Simulation summary

formula  space group  functional  result
ZnCoSc2  P4/mmm  r²SCAN  cell volume V 68.52 Å³; number of formula units Z 1
α-BeCl2  Ibam  r2SCAN+D3(BJ)  volume of the conventional unit cell 259.1 Å³; number of atoms in the cell 12